DFT results

- Sr2FeAlO6 (space group Fm-3m): r2SCAN+U reflectance (450 nm) 29 %, reflectance (550 nm) 34 %, reflectance (633 nm) 39 %, reflectance (650 nm) 39 %
- Li2TiCrSe4 (space group P2/m): GGA-PBEsol net moment 0.47 μB per atom
- BiNi2SnO6 (space group R3): r2SCAN+U distance to the next valence band of its spin 0.62 eV
- TiMnTe4 (space group C2/m), -0.8% biaxial strain in the (100) plane: r2SCAN+rVV10 lattice constant a 14.50 Å, lattice constant b 3.823 Å, lattice constant c 6.556 Å, density 6.266 g/cm³, mean distance to the nearest neighbour 2.732 Å, shortest distance from Mn to its first shell of neighbours 2.721 Å
- Ru2Sn3 (space group P-4c2): r²SCAN resistivity times mean free path along worst axis 659 ×10⁻¹⁶ Ω m²
- Lu5Sn3O (space group P63/mcm): r²SCAN field gradient Vzz (Sn) 10.2 ×10²¹ V/m², field gradient's asymmetry (Sn) 0.10, field gradient Vzz (O) 1.04 ×10²¹ V/m², field gradient's asymmetry (O) 0.00, quadrupole coupling size (O) 0.643 MHz, highest NQR line (O) 0.193 MHz
- AgPt2S3 (space group P-3m1): r²SCAN bulk modulus 70 GPa
- Rb2CO3 (space group P21/c): r2SCAN0 calculated least direct gap 6.35 eV
- Cu4In3AlSe8 (space group P1): HSE06 with spin–orbit coupling undoped conductivity over relaxation time (600 K) 0.00022 ×10¹⁸ per Ω m s, undoped conductivity over relaxation time (900 K) 0.011 ×10¹⁸ per Ω m s
- Zr4CoGa (space group P4/mcc), (101) face, slab thickness = 8.3 Å: vdW-DF-C09 (remark: doubtful: it includes the strain energy of another functional's geometry) surface energy 2.13 J/m²
- AsP (space group C2/m): r2SCAN+rVV10 elastic constant (C46) 30.5 GPa
- Fm-3m Fe3Si(110) on Pm-3m TaIr3(110): r2SCAN+rVV10 work of separation 5.14 J/m², shortest distance across 2.51 Å, contact potential 0.298 eV
- RbEuHgSe3 (space group Cmcm): r2SCAN+rVV10 electrons per atom (filled shells, Rb 4p) 6.0, band centre from the Fermi level (filled shells, Rb 4p) -10.54 eV, electrons per atom (filled shells, Eu 5d) 1.8, electrons per atom (filled shells, Eu 4f) 6.5, band centre from the Fermi level (filled shells, Eu 4f) -0.78 eV, electrons per atom (filled shells, Hg 5d) 9.9
- K5SiO4(OH) (space group C2/m): r2SCAN shifted to the HSE06 gap refractive index at long wavelengths 1.57, electronic permittivity 2.45, refractive index at 589 nm 1.58, birefringence at long wavelengths 0.009, birefringence at 589 nm 0.010, Abbe number 51
- Mg3RhPd2In3 (space group P-62m): r²SCAN mean Bader basin volume (Mg) 6.3 Å³, mean Bader basin volume (Rh) 23.4 Å³, mean Bader basin volume (Pd) 27.9 Å³, mean Bader basin volume (In) 22.6 Å³
- RbDyS2 (10-11)/Si (100): r2SCAN+rVV10 with HSE06 band edges (remark: 4f levels left out) valence offset (film less substrate) -1.65 eV, conduction offset (film less substrate) 0.369 eV